{"formula": "Cs₃OH(OH)₂·2H₂O", "sg": "Amm2", "xc": "r2SCAN meta-GGA", "magnetic moment [μB per formula unit]": 0.00}
{"formula": "Hf-Nb-Fe compound HfNbFe₂", "sg": "P4/mmm", "xc": "r2SCAN meta-GGA", "net magnetic moment [μB/formula unit]": 0.00}
{"formula": "VPtS4", "sg": "P2/m", "xc": "DFT-LDA", "remark": "another spin order may be lower", "net magnetic moment [μB/formula unit]": 1.07}
{"formula": "lanthanum erbium indium oxide (La₂Er₂In₂O)", "sg": "I4/mmm", "xc": "r2SCAN meta-GGA", "remark": "another spin order may be lower", "total spin moment per formula unit [μB]": 5.74}
{"formula": "tungsten vanadium oxide (WVO₄)", "sg": "Cmmm", "xc": "RPBE", "total magnetic moment per formula unit [μB]": 2.16}
{"formula": "Zn2FeCr3O8", "sg": "R-3m", "xc": "r2SCAN+U", "net magnetic moment per f.u. [μB]": 0.00}
{"formula": "hafnium vanadium telluride (Hf₂VTe₆)", "sg": "C2/m", "xc": "r2SCAN meta-GGA", "remark": "other calculations of this phase find no net moment", "magnetic moment per formula unit [μB]": 1.83}
{"formula": "MgMnF6", "sg": "P312", "xc": "AM05", "remark": "another spin order may be lower", "total spin moment per formula unit [μB]": 3.00}
{"formula": "Ca2CoAlCr2O8", "sg": "P21/c", "xc": "r2SCAN meta-GGA", "net moment per formula unit [μB]": 0.00}
{"formula": "Li₃ScTiV₃Co₅Ge₅", "sg": "Cm", "xc": "optB86b-vdW", "magnetic moment [μB per formula unit]": 0.00}
{"formula": "lithium osmium boride (LiOsB)", "sg": "Fddd", "xc": "r2SCAN meta-GGA", "magnetic moment [μB/formula unit]": 0.00}
{"formula": "Na-Ba-Ag compound NaBa₁₂Ag₆", "sg": "Im-3", "xc": "r2SCAN meta-GGA", "remark": "the magnetic order is undecided", "magnetic moment [μB/formula unit]": 0.78}